DFT results

With r2SCAN+rVV10, we obtain for monoclinic SrPuI4 (space group C2/m, no. 12) an occupation n_6d per Pu atom of 1.6, an occupation n_5f per Pu atom of 6.0, an E_F-referenced center of mass of the occupied Pu 5f partial DOS of -0.49 eV, an occupation n_5p per I atom of 5.4 and an E_F-referenced center of mass of the occupied I 5p partial DOS of -4.67 eV. With r2SCAN, we obtain for BaRhN (space group P42/mmc) an occupation n_5p per Ba atom of 6.0, an E_F-referenced center of mass of the occupied Ba 5p partial DOS of -12.88 eV, an occupation n_4d per Rh atom of 8.0, an E_F-referenced center of mass of the occupied Rh 4d partial DOS of -2.18 eV, an occupation n_2p per N atom of 4.1 and an E_F-referenced center of mass of the occupied N 2p partial DOS of -3.77 eV. With r2SCAN, we obtain for tetragonal FrCa2Ta3O10 (space group P4/mmm, no. 123) an occupation n_5d per Ta atom of 2.4, a tantalum 5d band centre (filled states only, valence band top at zero) of -3.73 eV, an occupation n_2p per O atom of 5.0 and an oxygen 2p band centre (filled states only, valence band top at zero) of -2.32 eV. Calculations on rhombohedral RbBiF6 (space group R-3, no. 148) with r2SCAN yield an occupation n_4p per Rb atom of 6.0, a rubidium 4p band centre (filled states only, valence band top at zero) of -5.62 eV, an occupation n_6s per Bi atom of 0.9, a bismuth 6s band centre (filled states only, valence band top at zero) of -7.31 eV, an occupation n_6p per Bi atom of 0.8 and a bismuth 6p band centre (filled states only, valence band top at zero) of -2.83 eV. Calculations on tetragonal Sr2Pd3ZnSn4 (space group P-4m2, no. 115) with r2SCAN yield an occupation n_4d per Pd atom of 9.4, an E_F-referenced center of mass of the occupied Pd 4d partial DOS of -3.25 eV, an occupation n_3d per Zn atom of 10, an E_F-referenced center of mass of the occupied Zn 3d partial DOS of -7.50 eV, an occupation n_5s per Sn atom of 1.5 and an E_F-referenced center of mass of the occupied Sn 5s partial DOS of -7.48 eV. Calculations on tetragonal YNi2Sn3 (space group I4/mmm, no. 139) with r2SCAN yield an occupation n_5p per Sn atom of 2.9 and an E_F-referenced center of mass of the occupied Sn 5p partial DOS of -3.24 eV. With r2SCAN, we obtain for EuCu2SiS4 (space group I-42m) an occupation n_5d per Eu atom of 1.4, an occupation n_4f per Eu atom of 7.0, a europium 4f band centre (filled states only, valence band top at zero) of -0.06 eV, an occupation n_3d per Cu atom of 9.8, a copper 3d band centre (filled states only, valence band top at zero) of -2.72 eV and an occupation n_3p per Si atom of 2.2. Calculations on monoclinic La8Cu2Zn (space group C2/m, no. 12) with r2SCAN yield an occupation n_5d per La atom of 2.4, an E_F-referenced center of mass of the occupied La 5d partial DOS of -1.20 eV, an occupation n_4f per La atom of 0.1, an E_F-referenced center of mass of the occupied La 4f partial DOS of -0.90 eV, an occupation n_3d per Cu atom of 9.6 and an E_F-referenced center of mass of the occupied Cu 3d partial DOS of -3.23 eV. With r2SCAN, we obtain for monoclinic Y2Ag3BiSe6 (space group C2/m, no. 12) an occupation n_4d per Ag atom of 9.9, a silver 4d band centre (filled states only, valence band top at zero) of -3.35 eV, an occupation n_4d per Y atom of 1.7, an occupation n_6s per Bi atom of 2.0, a bismuth 6s band centre (filled states only, valence band top at zero) of -10.49 eV and an occupation n_6p per Bi atom of 2.3. Calculations on tetragonal Sc2GaSn3 (space group I4_1/amd, no. 141) with r2SCAN yield an occupation n_3d per Sc atom of 2.0, an E_F-referenced center of mass of the occupied Sc 3d partial DOS of -1.62 eV, an occupation n_4s per Ga atom of 1.3, an E_F-referenced center of mass of the occupied Ga 4s partial DOS of -5.84 eV, an occupation n_4p per Ga atom of 2.1 and an E_F-referenced center of mass of the occupied Ga 4p partial DOS of -3.31 eV. Calculations on triclinic Ca4TiSn3Si4O20 (space group P-1, no. 2) with r2SCAN yield an occupation n_3d per Ti atom of 1.9, a titanium 3d band centre (filled states only, valence band top at zero) of -2.94 eV, an occupation n_5s per Sn atom of 0.6, a tin 5s band centre (filled states only, valence band top at zero) of -6.69 eV, an occupation n_5p per Sn atom of 0.9 and a tin 5p band centre (filled states only, valence band top at zero) of -4.09 eV. Calculations on trigonal Cs2PtF6 (space group P-3m1, no. 164) with r2SCAN yield an occupation n_5p per Cs atom of 6.0, a cesium 5p band centre (filled states only, valence band top at zero) of -5.66 eV, an occupation n_5d per Pt atom of 7.4, a platinum 5d band centre (filled states only, valence band top at zero) of -3.03 eV, an occupation n_2p per F atom of 5.6 and a fluorine 2p band centre (filled states only, valence band top at zero) of -3.17 eV.